| formula | space group | system | method | remark | result |
|---|---|---|---|---|---|
| BiTeF | No. 186 | -2% isotropic strain within the (0001) plane | PET-MAD-S 1.6 (machine-learned potential) | - | elastic strain energy 6.564 meV/atom; average in-plane stress (σ$_{xx}$ + σ$_{yy}$)/2 (tensile > 0) -1.932 GPa |
| amorphous Co73B22Zr5 | - | - | DFT (r2SCAN) | a learned potential made the glass | harmonic specific heat at 500 K 0.469 kJ/(kg K); harmonic specific heat at 600 K 0.478 kJ/(kg K) |